First-principles data

crystal & space group & method & result \\
\hline
Ti6CN & P-31c, no. 163 & DFT (r2SCAN) & volume of the conventional unit cell 225.6 Å³; number of formula units Z 2 \\
ScLiO2 & R-3m & DFT-PBEsol & volume of the conventional unit cell (hexagonal axes, Z = 3) 148.8 Å³ \\
YSi2 & Fm-3m, no. 225 & r2SCAN+SOC & unit cell volume (Z = 4) 288.0 Å³ \\
SnPb2MgTe3S & Pm, no. 6 & PET-OMat-S (machine-learned potential) & conventional cell volume 253.7 Å³; number of formula units Z 1 \\
rocksalt TiN & Fm-3m, no. 225 & rSCAN & cell volume V 75.80 Å³; number of atoms in the cell 8; volume per atom 9.475 Å³ \\
Sn2SeS & P4/mmm, no. 123 & DFT-PBEsol & volume of the unit cell 99.78 Å³; number of formula units Z 1; volume per atom 24.95 Å³ \\
PtPdBa2Ge6 & Amm2, no. 38 & hybrid DFT (HSE06) & cell volume 431.7 Å³; number of atoms in the cell 20 \\
CsCl-type CdAu & - & DFT-PBEsol & unit-cell volume 36.55 Å³; number of atoms in the cell 2 \\
chalcopyrite CuAlSe2 & I-42d & DFT-PBEsol & unit cell volume 340.4 Å³; number of atoms in the cell 16 \\
GeSb2Te4 & I-4m2, no. 119 & PET-MAD-S 1.6 (machine-learned potential) & cell volume 445.2 Å³; number of atoms in the cell 14; volume per atom 31.80 Å³ \\
LiI & Fm-3m & DFT (LDA) & unit cell volume (Z = 4) 197.5 Å³ \\
Ni5Ca & F-43m, no. 216 & DFT (r2SCAN) & conventional cell volume (24 atoms) 314.9 Å³ \\
AlGaP2 & P3m1, no. 156 & PBEsol+D3(BJ) & volume of the unit cell 160.7 Å³; number of formula units Z 2 \\
BaKAs & P-62m, no. 189 & hybrid DFT (HSE06) & volume of the conventional unit cell (9 atoms) 315.7 Å³ \\
RaK6Br8 & Fm-3m, no. 225 & r2SCAN+rVV10 & unit cell volume 2292 Å³; number of atoms in the cell 60 \\
Ga3O3N & Ima2, no. 46 & DFT (r2SCAN) & conventional cell volume 287.3 Å³; number of formula units Z 4 \\
Cu2SiSe3 & Imm2, no. 44 & DFT (r2SCAN) & cell volume V 248.6 Å³; number of atoms in the cell 12; volume per atom 20.71 Å³ \\
LiNbO3-type MgTiO3 & R3c & DFT (r2SCAN) & volume of the conventional unit cell (hexagonal axes) 305.7 Å³; number of atoms in the cell 30; volume per atom 10.19 Å³ \\
Pb2GeTe3 & C2/m, no. 12 & OFR2 & unit cell volume (12 atoms) 372.6 Å³ \\
1T-TiS2 & - & hybrid DFT (HSE06) & conventional cell volume (Z = 1) 65.52 Å³ \\
L12 Pd3V & - & DFT-PBEsol & cell volume V 56.54 Å³; number of formula units Z 1 \\
AgCsFr2At4 & I-42m, no. 121 & r2SCAN+rVV10 & unit cell volume (16 atoms) 784.6 Å³; volume per atom 49.04 Å³ \\
C14H18Br2I2N2 & P-1, no. 2 & PET-MAD-S 1.6 (machine-learned potential) & cell volume V 509.5 Å³; number of atoms in the cell 38; volume per atom 13.41 Å³ \\
V5Ge2Si & I4/mcm, no. 140 & DFT (r2SCAN) & volume of the unit cell (Z = 4) 429.8 Å³ \\
Ca3LaO4 & Pm-3m & DFT (r2SCAN) & conventional cell volume (8 atoms) 118.5 Å³ \\
orthorhombic SnTi3 & - & DFT (r2SCAN) & cell volume V 284.9 Å³; number of atoms in the cell 16; volume per atom 17.80 Å³ \\
Rh2Ir2Be3 & I4/mmm & DFT (r2SCAN) & volume of the conventional unit cell (14 atoms) 155.8 Å³; volume per atom 11.13 Å³ \\
Zr3Cu4Ge2 & P-62m & optB88-vdW & volume of the conventional unit cell (Z = 1) 145.5 Å³ \\
TiMnLa2O6 & Fm-3m, no. 225 & MACE-MPA-0 (machine-learned potential) & unit cell volume (Z = 4) 512.1 Å³; volume per atom 12.80 Å³ \\
CuNiSc & Imma, no. 74 & DFT (r2SCAN) & cell volume V 168.2 Å³; number of atoms in the cell 12 \\
La5Sb4Br & Immm, no. 71 & r2SCAN+rVV10 & conventional cell volume (20 atoms) 674.6 Å³; volume per atom 33.73 Å³ \\
ZnGaCrO4 & Imma & r2SCAN+U & volume of the conventional unit cell 289.2 Å³; number of formula units Z 4 \\